Sb3 Sc6 Te6 Tl2 (R-3)
functional: DFT-r2SCAN
volume of the conventional unit cell (hexagonal axes): 1569 Å³
number of formula units Z: 3
volume per atom: 30.77 Å³

Hg1 Mg1 S4 Zn2 (I-42m)
functional: DFT-HSE06
volume of the conventional unit cell: 352.0 Å³
number of formula units Z: 2

HfMnZn2 (Fm-3m)
functional: DFT-r2SCAN
volume of the conventional unit cell (Z = 4): 252.2 Å³

Ba4 Ga3 Pb1 (Pmm2)
functional: MACE-MPA-0 (machine-learned potential)
volume of the conventional unit cell (8 atoms): 300.5 Å³

F7 Gd1 Zr1 (P2_1)
functional: r²SCAN+rVV10
volume of the conventional unit cell: 279.4 Å³
number of atoms in the cell: 18

Cr2 Li1 O4 (P2_1/c)
functional: DFT-r2SCAN
volume of the conventional unit cell: 131.2 Å³
number of atoms in the cell: 14

Nb2 Rh1 (I4/mcm)
functional: DFT-PBE
volume of the conventional unit cell: 207.4 Å³
number of formula units Z: 4

Al4 As5 B1 (R3m)
functional: DFT-r2SCAN
volume of the conventional unit cell (hexagonal axes): 634.3 Å³
number of formula units Z: 3

AgNiP (P4/nmm)
functional: DFT-HSE06
volume of the conventional unit cell: 86.03 Å³
number of formula units Z: 2

Ge1 Pd2 Si1 (Fm-3m)
functional: MS2
volume of the conventional unit cell: 231.2 Å³
number of formula units Z: 4
volume per atom: 14.45 Å³

MnAsO4 (manganese(III) arsenate) (C2/c)
functional: r²SCAN+U
volume of the conventional unit cell (24 atoms): 283.9 Å³

Al1 Cu3 Er3 Si2 (Cmc2_1)
functional: DFT-r2SCAN
volume of the conventional unit cell (36 atoms): 655.2 Å³

B2 Fe3 Ni5 Si6 (P1)
functional: DFT-r2SCAN
volume of the conventional unit cell (Z = 1): 162.4 Å³

alpha-quartz GeO2 (P3221)
functional: MACE-MPA-0+D3(BJ) (machine-learned potential)
volume of the conventional unit cell: 123.9 Å³
number of atoms in the cell: 9
volume per atom: 13.77 Å³

Ba2 Nb1 S6 V1 (C2/m)
functional: DFT-r2SCAN
volume of the conventional unit cell (Z = 4): 923.2 Å³
volume per atom: 23.08 Å³

Ac1 Ce3 F8 Te2 (Pmc2_1)
functional: r²SCAN+U
volume of the conventional unit cell: 511.0 Å³
number of atoms in the cell: 28